Calculated properties

compound, symmetry, functional, result
GdSbO4, "P2/c, No. 13", DFT (r2SCAN), unit cell volume (12 atoms) 155.0 Å³; volume per atom 12.92 Å³
Ba4Co, "Fdd2, No. 43", DFT (PBEsol), unit cell volume (Z = 8) 1820 Å³
ordered Sn0.5Si0.5O2, "P-3m1, No. 164", DFT (PBE), unit cell volume (12 atoms) 268.1 Å³; volume per atom 22.34 Å³
AgInSn, "R3m, No. 160", DFT (PBE), "unit cell volume (hexagonal axes, Z = 3) 217.5 Å³; volume per atom 24.17 Å³"
In2Ti2O7, C2/m, SevenNet-l3i5 (machine-learned potential), unit cell volume (Z = 2) 312.2 Å³
ZnCd5O6, "P31m, No. 157", DFT (r2SCAN), unit cell volume (12 atoms) 185.1 Å³
ordered Mg0.25Zn0.75Au, "R-3m, No. 166", DFT (r2SCAN), "unit cell volume (hexagonal axes, 24 atoms) 384.5 Å³"
SnGe3, "R3m, No. 160", DFT (LDA), unit cell volume (hexagonal axes) 307.2 Å³; number of formula units Z 3
RbInH4, F-43m, DFT (r2SCAN), unit cell volume 493.2 Å³; number of atoms in the cell 24
Y2Pt6B, Fm-3m, hybrid DFT (HSE06), unit cell volume (36 atoms) 584.6 Å³; volume per atom 16.24 Å³
TiZrB4, "P6/mmm, No. 191", DFT (PBEsol), unit cell volume 55.38 Å³; number of formula units Z 1
Ti3C, P6322, DFT (r2SCAN), unit cell volume 115.7 Å³; number of atoms in the cell 8
PrPaO4, "R-3m, No. 166", DFT (r2SCAN), unit cell volume (hexagonal axes) 250.9 Å³; number of formula units Z 3
CoNiCu, "P3m1, No. 156", DFT (PBEsol), unit cell volume 32.03 Å³; number of formula units Z 1
rhombohedral titanium(III) fluoride, -, r2SCANh, "unit cell volume (hexagonal axes, 24 atoms) 342.0 Å³; volume per atom 14.25 Å³"
rock salt titanium mononitride, "Fm-3m, No. 225", revTPSS, unit cell volume (8 atoms) 76.30 Å³